Compound	Symmetry	System	Theory	Work function φ [eV]
Ta4Mn3Fe	Pmmm	(010) surface, ending in Ta2Mn2 over Ta2MnFe	DFT-r2SCAN	4.81
CaFe2O4-type NaRu₂O₄	-	(111) face	DFT-r2SCAN	4.58
ThCr2Si2-type SmNi₂As₂	-	(001) face, nonmagnetic calculation	DFT-r2SCAN	2.60
L12 TaRh₃	-	(110) face, terminated by half a layer of Rh, with TaRh beneath	DFT-r2SCAN	4.26
Ag2Se	P212121	(001) surface	DFT-r2SCAN	5.14
cubic W₇Mo	Im-3m	(211) face, W₃Mo-terminated, with 4 W beneath	DFT-r2SCAN	4.24
tetragonal CaNi₂Si₂	I4/mmm	(103) face, Ni-terminated, with Si beneath	DFT-r2SCAN	3.83
orthorhombic Y₂Ni₂Sn	Immm	(010) face, 5.6 Å thick film	HSE12	3.54